First-principles data

We ran r2SCAN on Co₆MoTa (#187) and found that its unit cell volume is 94.08 Å³ and its number of atoms in the cell is 8.

When C₆Ca₃S₂Sr₃ (#4) is calculated with BEEF-vdW, the unit cell volume is 555.0 Å³ and the number of formula units Z is 2.

When rocksalt TeZn is calculated with PBE, the unit cell volume (8 atoms) is 195.2 Å³.

When CSeY₂ (#194) is calculated with PBEsol, the unit cell volume (Z = 2) is 157.3 Å³ and the volume per atom is 19.66 Å³.

We ran PET-MAD-S 1.6 (machine-learned potential) on SrTiO3 (P4mm) and found that its unit cell volume (Z = 1) is 59.73 Å³.

When FeCo2Ir2ZnGa2 (P-4m2) is calculated with MACE-MPA-0 (machine-learned potential), the unit cell volume is 105.4 Å³, the number of formula units Z is 1 and the volume per atom is 13.18 Å³.

When Al₂AuZr (#123) is calculated with r2SCAN, the unit cell volume is 69.52 Å³ and the number of formula units Z is 1.

We ran PBE on HfO₆Pb₂Ti (#25) and found that its unit cell volume is 140.1 Å³, its number of formula units Z is 1 and its volume per atom is 14.01 Å³.

When CdHgTe2 (P3m1) is calculated with PBEsol, the unit cell volume (4 atoms) is 138.4 Å³ and the volume per atom is 34.60 Å³.

We ran LAK on rocksalt SSr and found that its unit cell volume is 224.4 Å³ and its number of formula units Z is 4.

When Sr3FeO6 (P21/c) is calculated with r2SCAN, the unit cell volume (20 atoms) is 279.4 Å³.

When calcium ferrite-type Al₂MgO₄ is calculated with r2SCAN, the unit cell volume is 238.6 Å³ and the number of formula units Z is 4.

We ran PET-MAD-S 1.6 (machine-learned potential) on AsCdFr₂SbZn (#8) and found that its unit cell volume is 892.1 Å³, its number of formula units Z is 4 and its volume per atom is 37.17 Å³.

When Br₆MnPo (#43) is calculated with r2SCAN+U+rVV10, the unit cell volume is 2043 Å³, the number of atoms in the cell is 64 and the volume per atom is 31.92 Å³.

When Se₆Sn₇Te (#12) is calculated with PBEsol, the unit cell volume (28 atoms) is 755.7 Å³.

We ran PBE on Li3AuB4C4 (P2/m) and found that its unit cell volume is 104.2 Å³ and its number of formula units Z is 1.

When H₃Na₂Pt (#123) is calculated with HSE06, the unit cell volume (Z = 2) is 184.3 Å³ and the volume per atom is 15.36 Å³.

We ran r2SCAN on CuF₅Na₂ (#83) and found that its unit cell volume is 116.1 Å³, its number of formula units Z is 1 and its volume per atom is 14.51 Å³.

When ilmenite CdO₃Ti (#148) is calculated with r2SCAN, the unit cell volume (hexagonal axes, Z = 6) is 354.6 Å³.

We ran PET-MAD-S 1.6 (machine-learned potential) on AgCd6Sn (P4/mmm) and found that its unit cell volume is 171.3 Å³, its number of atoms in the cell is 8 and its volume per atom is 21.41 Å³.

When Cs2TaBr4I2 (I4/mmm) is calculated with SevenNet-l3i5 (machine-learned potential), the unit cell volume (18 atoms) is 742.8 Å³.

We ran r2SCAN on Al₂Ca₈Ga (#12) and found that its unit cell volume is 700.0 Å³, its number of formula units Z is 2 and its volume per atom is 31.82 Å³.

We ran PET-OMat-S (machine-learned potential) on Ge₂HfMoZr (#65) and found that its unit cell volume is 356.0 Å³, its number of formula units Z is 4 and its volume per atom is 17.80 Å³.

When AgO₂Pb (#12) is calculated with r2SCAN, the unit cell volume (16 atoms) is 285.6 Å³.

When Ni3Zn2Al (Cmmm) is calculated with PBEsol, the unit cell volume is 138.6 Å³, the number of atoms in the cell is 12 and the volume per atom is 11.55 Å³.

We ran r2SCAN+U+rVV10 on Ni₂O₅Sn (#12) and found that its unit cell volume (32 atoms) is 362.9 Å³.

We ran HSE06+D3 on At₂Sr (#164) and found that its unit cell volume (Z = 1) is 150.0 Å³ and its volume per atom is 50.00 Å³.

We ran r2SCAN on BaGa₂In₂ (#139) and found that its unit cell volume is 259.2 Å³ and its number of atoms in the cell is 10.

We ran PW91 on ordered GeS₀.₅Se₀.₅ (#12) and found that its unit cell volume is 350.9 Å³ and its number of atoms in the cell is 16.

When GeN₂Zn (#14) is calculated with PBE, the unit cell volume is 197.9 Å³ and the number of formula units Z is 4.

When CdHg₂STe₃Zn (#38) is calculated with r2SCAN, the unit cell volume (16 atoms) is 498.1 Å³.

When MgCo2ZnIn4 (Pnnm) is calculated with r2SCAN, the unit cell volume (16 atoms) is 305.9 Å³.